- Sc8CoPd2 [C2/m, No. 12]: r²SCAN m(Co) -1.16 μ_B
- BaAg2VSeS3 [P1, No. 1]: r²SCAN m(V) 0.96 μ_B, m(Se) -0.03 μ_B